DFT results

Li2CdSnS4 [I-42m], -1.5% biaxial strain in the (001) plane by r²SCAN (remark: without LO-TO splitting) => top zone-centre optical mode 374 1/cm